r2SCAN+U predicts that LiFeBO3 (No. 15) has a unit cell volume (Z = 4) of 253.2 Å³ and a volume per atom of 10.55 Å³.
WC predicts that ordered Cd0.5Zn0.5S (No. 156) has a cell volume V (4 atoms) of 87.54 Å³.
r2SCAN predicts that V2CrPtN (No. 123) has a volume of the conventional unit cell (Z = 1) of 61.05 Å³.
r2SCAN+D4 predicts that (POCl3)(Cl2) (No. 11) has a unit cell volume (Z = 2) of 357.6 Å³.
PBEsol predicts that HgZn5Te6 (No. 156) has a volume of the unit cell of 347.9 Å³ and a number of atoms in the cell of 12.
r2SCAN+rVV10 predicts that Cs2Hg3S4 (Ibam) has a unit cell volume (36 atoms) of 1045 Å³.
r2SCAN+rVV10 gives Zr4RhCu (No. 65) a volume of the unit cell of 229.2 Å³, a number of atoms in the cell of 12 and a volume per atom of 19.10 Å³.
HISS gives LaYAg2Te4 (No. 4) a unit cell volume of 507.7 Å³ and a number of atoms in the cell of 16.
r2SCAN+U gives Cu2PdO4 (I41/a) a conventional cell volume of 368.8 Å³ and a number of atoms in the cell of 28.
PBEsol gives TiTaNbCo (No. 216) a unit cell volume (Z = 4) of 239.3 Å³ and a volume per atom of 14.96 Å³.
PBEsol predicts that HfMoZrNbO8 (P2) has a unit cell volume (Z = 1) of 161.4 Å³.
r2SCAN gives BaY2WTe6 (No. 2) a conventional cell volume of 2197 Å³ and a number of atoms in the cell of 60.
r2SCAN predicts that Y2NiGe2 (No. 12) has a volume of the unit cell of 394.6 Å³ and a number of atoms in the cell of 20.
r2SCAN gives WRu2Os (No. 40) a unit cell volume (Z = 4) of 227.0 Å³.
r2SCAN+D3(BJ) gives ordered Ga0.25In0.75As (No. 164) a unit cell volume of 174.6 Å³ and a number of atoms in the cell of 8.
MS0 gives SrPdZn4 (No. 216) a volume of the unit cell (24 atoms) of 407.4 Å³.